Computed values

SrCaTc2O6 in #26, transition: Néel / PBE force theorem, Monte Carlo / antiferromagnetic ordering temperature T_N (force theorem): 794 K
CsMnCl4 in #127, transition: Néel / PBE force theorem, Monte Carlo / antiferromagnetic ordering temperature T_N (force theorem): 117 K